Simulation summary

Calculations on R-3c GaF3(01-12) on P63mc ZnO(10-10) with r2SCAN+rVV10 with HSE06 band edges yield a VBO (GaF3 relative to ZnO) of -4.40 eV and a CBO (GaF3 relative to ZnO) of 0.840 eV.